FeF5 (space group No. 109)
functional: r2SCAN+U
largest altermagnetic splitting: 0.18 eV
mean altermagnetic splitting: 0.021 eV
lead of the best altermagnetic order over the best other: 3.7 meV per magnetic atom

MnPd2F6 (space group P42/mnm)
functional: r2SCAN+U
largest altermagnetic splitting: 0.28 eV
mean altermagnetic splitting: 0.038 eV
lead of the best altermagnetic order over the best other: 6.8 meV per magnetic atom